DFT (r2SCAN) run on B2GeMg2Ni5 in P4/mbm finished: energy above the ground-state hull = 45 meV per atom, cohesion energy = 4.63 eV atom⁻¹, total DOS at the Fermi energy = 0.50 per eV per atom, band-structure Sommerfeld coefficient γ_band = 11.7 mJ/(mol K²), mass per unit volume = 6.64 g/cm³
DFT (r2SCAN) run on C2Ti3 in Fddd finished: energy above the ground-state hull = 0.0 meV per atom, cohesion energy = 6.76 eV atom⁻¹, total DOS at the Fermi energy = 0.33 per eV per atom, band-structure Sommerfeld coefficient γ_band = 3.90 mJ/(mol K²), mass per unit volume = 4.59 g/cm³
DFT (r2SCAN) run on Pd3Bi in Pmmn finished: energy above the ground-state hull = 0.0 meV per atom, cohesion energy = 3.88 eV atom⁻¹, total DOS at the Fermi energy = 0.49 per eV per atom, band-structure Sommerfeld coefficient γ_band = 4.60 mJ/(mol K²), mass per unit volume = 12.7 g/cm³, ΔHf (incl. SOC) = -0.178 eV atom⁻¹
DFT (r2SCAN) run on Eu3GeO5 in Cmc2_1 finished: energy above the ground-state hull = 142 meV per atom, cohesion energy = 5.46 eV atom⁻¹, total DOS at the Fermi energy = 0.07 per eV per atom, band-structure Sommerfeld coefficient γ_band = 1.35 mJ/(mol K²), mass per unit volume = 7.53 g/cm³
DFT (r2SCAN) run on Au2Ca8Pd in C2/m finished: energy above the ground-state hull = 53 meV per atom, cohesion energy = 2.98 eV atom⁻¹, total DOS at the Fermi energy = 0.63 per eV per atom, band-structure Sommerfeld coefficient γ_band = 16.2 mJ/(mol K²), mass per unit volume = 3.60 g/cm³, ΔHf (incl. SOC) = -0.473 eV atom⁻¹
DFT (r2SCAN) run on Al2La3Zn3 in Cmcm finished: energy above the ground-state hull = 19 meV per atom, cohesion energy = 3.35 eV atom⁻¹, total DOS at the Fermi energy = 0.61 per eV per atom, band-structure Sommerfeld coefficient γ_band = 11.52 mJ/(mol K²), mass per unit volume = 5.74 g/cm³
DFT (r2SCAN) run on Y2RuIr in P4/mmm finished: energy above the ground-state hull = 52 meV per atom, cohesion energy = 6.01 eV atom⁻¹, total DOS at the Fermi energy = 0.44 per eV per atom, band-structure Sommerfeld coefficient γ_band = 4.20 mJ/(mol K²), mass per unit volume = 9.93 g/cm³, ΔHf (incl. SOC) = -0.580 eV atom⁻¹
DFT (r2SCAN) run on Co3FeZr4 in I4/mmm finished: energy above the ground-state hull = 21 meV per atom, cohesion energy = 5.46 eV atom⁻¹, total DOS at the Fermi energy = 0.52 per eV per atom, band-structure Sommerfeld coefficient γ_band = 9.76 mJ/(mol K²), mass per unit volume = 7.54 g/cm³
DFT (r2SCAN) run on IrNb2Ti3 in Cmmm finished: energy above the ground-state hull = 49 meV per atom, cohesion energy = 6.03 eV atom⁻¹, total DOS at the Fermi energy = 1.03 per eV per atom, band-structure Sommerfeld coefficient γ_band = 14.52 mJ/(mol K²), mass per unit volume = 8.83 g/cm³, ΔHf (incl. SOC) = -0.361 eV atom⁻¹
DFT (r2SCAN) run on GeMg2Y in P4/mmm finished: energy above the ground-state hull = 155 meV per atom, cohesion energy = 3.27 eV atom⁻¹, total DOS at the Fermi energy = 0.31 per eV per atom, band-structure Sommerfeld coefficient γ_band = 2.96 mJ/(mol K²), mass per unit volume = 4.02 g/cm³
DFT (r2SCAN) run on Ca4GeIn3 in Pmm2 finished: energy above the ground-state hull = 48 meV per atom, cohesion energy = 3.02 eV atom⁻¹, total DOS at the Fermi energy = 0.48 per eV per atom, band-structure Sommerfeld coefficient γ_band = 9.04 mJ/(mol K²), mass per unit volume = 4.09 g/cm³
DFT (r2SCAN) run on AgIn4Sn4 in I-42m finished: energy above the ground-state hull = 104 meV per atom, cohesion energy = 2.75 eV atom⁻¹, total DOS at the Fermi energy = 0.50 per eV per atom, band-structure Sommerfeld coefficient γ_band = 10.53 mJ/(mol K²), mass per unit volume = 7.04 g/cm³, ΔHf (incl. SOC) = 0.080 eV atom⁻¹